When silver metasilicate [Cmcm, No. 63] is calculated with PBE, the unit cell volume is 369.8 Å³ and the number of atoms in the cell is 24. When HfAgSn2 [P4/mmm, No. 123] is calculated with r2SCAN, the unit cell volume is 84.88 Å³, the number of formula units Z is 1 and the volume per atom is 21.22 Å³. We ran r2SCAN+rVV10 on K4ThPu3S8 [R-3m, No. 166] and found that its unit cell volume (hexagonal axes, 48 atoms) is 1304 Å³. When iron(II,III) oxide [I41/amd, No. 141] is calculated with r2SCAN+U, the unit cell volume is 306.0 Å³, the number of formula units Z is 4 and the volume per atom is 10.93 Å³. We ran PBE+D3(BJ) on ZrSnSe4 [C2/m] and found that its unit cell volume is 302.5 Å³, its number of atoms in the cell is 12 and its volume per atom is 25.21 Å³. When Pt2CoPdNi4Si4 [I4mm] is calculated with r2SCAN, the unit cell volume is 293.4 Å³ and the number of formula units Z is 2. We ran PBEsol on ordered HgSe0.6Te0.4 [Imm2, No. 44] and found that its unit cell volume (20 atoms) is 619.9 Å³ and its volume per atom is 30.99 Å³. When strontium zinc oxide [P4/mmm, No. 123] is calculated with SCAN, the unit cell volume is 55.03 Å³ and the number of formula units Z is 1. When ThScAs2 [P4/mmm, No. 123] is calculated with PET-MAD-S 1.6 (machine-learned potential), the unit cell volume is 98.35 Å³ and the number of atoms in the cell is 4. We ran optB88-vdW on 1T-zirconium diselenide [P-3m1, No. 164] and found that its unit cell volume is 77.28 Å³, its number of formula units Z is 1 and its volume per atom is 25.76 Å³. We ran r2SCAN on Sc3Te2Se [C2/m] and found that its unit cell volume is 570.0 Å³ and its number of formula units Z is 4. When NbRuSi2 [Pbam] is calculated with r2SCAN, the unit cell volume (Z = 12) is 686.4 Å³. We ran MACE-MPA-0+D3(BJ) (machine-learned potential) on PbAl2HfO6 [P4/mmm, No. 123] and found that its unit cell volume is 103.0 Å³ and its number of atoms in the cell is 10. We ran vdW-DF3-opt2 on BaPbCu4O6 [C2/m, No. 12] and found that its unit cell volume is 344.3 Å³, its number of atoms in the cell is 24 and its volume per atom is 14.35 Å³. We ran r2SCAN on Na2Li2SrP2 [R-3m, No. 166] and found that its unit cell volume (hexagonal axes, Z = 3) is 436.5 Å³. When Cu3Au-type Au3Li is calculated with SCAN, the unit cell volume (Z = 1) is 62.84 Å³.